Computed values

Calculations on CaNiPtSi2 (space group I-4m2) with r2SCAN meta-GGA yield a bulk modulus K of 122 GPa.
With PBEsol+D3, we obtain for triclinic HgGa2Te2Se2 (space group P1, No. 1) (remark: doubtful: it includes the strain energy of another functional's geometry) an E_form of -0.36 eV/atom.
With r2SCAN meta-GGA, we obtain for monoclinic Sm2AlGe6 (space group C2/m, No. 12) a resistivity–mean free path product along the worst axis of 65.0 ×10⁻¹⁶ Ω m².
With r2SCAN meta-GGA, we obtain for orthorhombic Y2NiPtGa4 (space group Amm2, No. 38) (remark: metallic, and in good metals electrons carry most of the heat) a K/G of 1.92, a longitudinal speed of sound of 4.69 km/s, a speed of sound (transverse waves) of 2.60 km/s, an average acoustic velocity of 2.90 km/s, a T_Debye of 331 K and a lower limit of lattice thermal conductivity of 0.81 W/(m·K).
With r2SCAN meta-GGA, we obtain for tetragonal BaAu3Ga (space group P4/nmm, No. 129) an electric field gradient Vzz at Ba of 1.14 ×10²¹ V/m², a η of the EFG at Ba of 0.00, an absolute value of eQV_zz/h at the barium nucleus of 6.52 MHz, a highest pure quadrupole resonance frequency of barium of 3.26 MHz, an electric field gradient Vzz at Ga of -2.42 ×10²¹ V/m² and a η of the EFG at Ga of 0.00.
With r2SCAN+U, we obtain for Ca4Ti4O11 (space group P1) an energy above the convex hull of 72 meV per atom and a D_calc of 3.87 g/cc.
Calculations on Mg4GeSi (space group R-3m) with r2SCAN meta-GGA yield a BTE-calculated LTC along the a axis at 300 K using r2SCAN of 7.14 W/(m·K), a lattice thermal conductivity along the b axis at 300 K (BTE, r2SCAN) of 7.14 W/(m·K), a κL along c at 300 K (r2SCAN-BTE) of 6.41 W/(m·K), a mean free path above which phonons carry half of the heat at 300 K (Boltzmann transport, r²SCAN) of 24.4 nm, a direction-averaged phonon thermal conductivity of the isotopically pure crystal at 300 K from the Boltzmann transport equation with r2SCAN of 7.24 W/(m·K) and a τ_4ph⁻¹/τ_tot⁻¹ for heat-carrying modes (r2SCAN-BTE, T = 300 K) of 5.6 %.
Calculations on orthorhombic La3Ag2Au9 (space group Immm, No. 71) with r2SCAN meta-GGA yield an imaginary part of the dielectric constant due to interband transitions at 0.5 eV of 83, an imaginary part of the dielectric constant due to interband transitions at 0.75 eV of 56, an imaginary part of the dielectric constant due to interband transitions at 1 eV of 36, an imaginary part of the dielectric constant due to interband transitions at 1.25 eV of 28, an imaginary part of the dielectric constant due to interband transitions at 1.5 eV of 21 and an imaginary part of the dielectric constant due to interband transitions at 2 eV of 12.
Calculations on the Sn 3d5/2 core level of rhombohedral BaAg2Sn (space group R-3m, No. 166) with HSE06 hybrid DFT yield a binding energy relative to the Fermi level of 482.18 eV.
With r2SCAN meta-GGA, we obtain for monoclinic ScHf2TiP4 (space group P2/m, No. 10) a second-order elastic constant C44 of 111 GPa, a second-order elastic constant C55 of 111 GPa, a second-order elastic constant C66 of 84.7 GPa, a second-order elastic constant C15 of -35.3 GPa, a second-order elastic constant C25 of 35.5 GPa and a second-order elastic constant C35 of -1.1 GPa.
Calculations on triclinic SrMoN3 (space group P1, No. 1) (600 K) with r2SCAN meta-GGA yield a heat-carrier mean free path (median) of 13 nm, a median group speed of heat-conducting phonon modes of 3.0 km/s and a τ_median of heat-conducting phonons of 4.3 ps.
With r2SCAN meta-GGA, we obtain for tetragonal Ti3Mn2Au (space group P4/mmm, No. 123) an average volume per atom of 15.4 Å³/atom.